According to DFT (r2SCAN), intermetallic Mg4Rh2GaAl (P-6m2) has an interband contribution to ε2 at 0.5 eV of 39, an interband contribution to ε2 at 0.75 eV of 22, an interband contribution to ε2 at 1 eV of 19, an interband contribution to ε2 at 1.25 eV of 15, an interband contribution to ε2 at 1.5 eV of 11 and an interband contribution to ε2 at 2 eV of 12.